Computed values

MACE-MPA-0+D3(BJ) (machine-learned potential) run on monoclinic ordered GaAlTe2.5Se0.5 (Cm) finished: cell volume V = 548.2 Å³, number of atoms in the cell = 20
r²SCAN+rVV10 run on monoclinic KCrGeSe3 (P21/m) finished: cell volume V = 299.6 Å³, number of atoms in the cell = 12, volume per atom = 24.97 Å³
r2SCAN meta-GGA run on trigonal Tl4Ba3V2O8TeBr2 (P-3m1) finished: cell volume V = 478.2 Å³, number of atoms in the cell = 20, volume per atom = 23.91 Å³
DFT (PBEsol) run on trigonal ordered Na0.5Li0.5O (P3m1) finished: cell volume V (8 atoms) = 83.18 Å³
r2SCAN meta-GGA run on Mg2Cu9In (R-3m) finished: cell volume V (hexagonal axes) = 499.3 Å³, number of atoms in the cell = 36
r2SCAN meta-GGA run on cubic Na6O(AsO4)Cl (F-43m) finished: cell volume V (Z = 4) = 859.0 Å³
SevenNet-0 (machine-learned potential) run on Y2Si2O7 (P21/m) finished: cell volume V = 292.5 Å³, number of formula units Z = 2, volume per atom = 13.30 Å³
GFN1-xTB (tight binding) run on hexagonal ordered Sn0.5Ge0.5 (P63/mmc) (remark: doubtful: it relaxed to a cell whose proportions differ from the given one's by over 8%) finished: cell volume V = 85.56 Å³, number of atoms in the cell = 4
HSE06 hybrid DFT run on Mg3ZnO4 (I4/mmm) finished: cell volume V (16 atoms) = 150.4 Å³, volume per atom = 9.400 Å³
r²SCAN+rVV10 run on monoclinic Tl2SnCl4F2 (C2/m) finished: cell volume V = 436.3 Å³, number of atoms in the cell = 18, volume per atom = 24.24 Å³
SCAN+rVV10 run on orthorhombic ordered Ba0.5Sr0.5Ru2GeAs0.5P0.5 (Amm2) finished: cell volume V (20 atoms) = 388.2 Å³
r²SCAN+SOC run on orthorhombic Cu2GeTe3 (Imm2) finished: cell volume V = 322.4 Å³, number of atoms in the cell = 12, volume per atom = 26.87 Å³
PET-OMat-S (machine-learned potential) run on hexagonal LaRh3Al2 intermetallic (P6/mmm) finished: cell volume V (Z = 1) = 106.4 Å³
PET-MAD-S 1.6 (machine-learned potential) run on monoclinic ZnGa2Po4 (C2) finished: cell volume V (14 atoms) = 462.7 Å³, volume per atom = 33.05 Å³
vdW-DF-cx run on tetragonal RuNiAl2 intermetallic (P4/mmm) finished: cell volume V (4 atoms) = 50.74 Å³
DFT-LDA run on rhombohedral ordered AgIn1.5Al1.5 (R32) finished: cell volume V (hexagonal axes) = 461.7 Å³, number of atoms in the cell = 24
r2SCAN meta-GGA run on monoclinic lanthanum niobium oxide (La3Nb8O24) (C2/m) finished: cell volume V = 981.4 Å³, number of atoms in the cell = 70, volume per atom = 14.02 Å³
PET-OMat-S (machine-learned potential) run on ZrTiNiSi3 (Amm2) finished: cell volume V = 181.8 Å³, number of atoms in the cell = 12
BLYP run on L10 PdPt finished: cell volume V (Z = 1) = 32.87 Å³, volume per atom = 16.44 Å³
DFT (PBEsol) run on orthorhombic In2Ga3P3Se3 (Pmm2) finished: cell volume V = 262.1 Å³, number of formula units Z = 1
DFT (PBEsol) run on monoclinic ordered Al0.5Ga0.5As (Cm) finished: cell volume V (24 atoms) = 547.6 Å³
LAK run on cubic GeZrO3 (Pm-3m) finished: cell volume V (Z = 1) = 71.51 Å³
r2SCAN meta-GGA run on monoclinic TeO2 (Pc) finished: cell volume V = 189.7 Å³, number of formula units Z = 4, volume per atom = 15.81 Å³
r2SCAN meta-GGA run on tetragonal Mn5ZnGa2 intermetallic (I4/mmm) (remark: doubtful) finished: cell volume V (16 atoms) = 226.6 Å³
r2SCAN meta-GGA run on orthorhombic lithium silver rhodium fluoride (Li2AgRhF8) (Cmmm) finished: cell volume V = 284.6 Å³, number of formula units Z = 2, volume per atom = 11.86 Å³
DFT (PBEsol) run on orthorhombic CdBe4S2Se3 (Imm2) finished: cell volume V (20 atoms) = 351.7 Å³
HSE03+SOC run on CoGa2Al6 (P-62m) finished: cell volume V (9 atoms) = 142.3 Å³
r2SCAN meta-GGA run on rhombohedral KBa3CdAsS3 (R3m) finished: cell volume V (hexagonal axes) = 894.5 Å³, number of atoms in the cell = 27
DFT (PBEsol) run on orthorhombic VCu5 intermetallic (Cmmm) (remark: not the ground state) finished: cell volume V (Z = 2) = 142.0 Å³
r2SCAN meta-GGA run on orthorhombic ordered Zn0.25Hg0.75Se (Amm2) finished: cell volume V (16 atoms) = 466.8 Å³, volume per atom = 29.18 Å³
HSE06 hybrid DFT run on trigonal TiV2SiC4 (P3m1) finished: cell volume V (8 atoms) = 90.71 Å³
optB88-vdW run on trigonal TaWMo intermetallic (P3m1) finished: cell volume V (Z = 1) = 49.82 Å³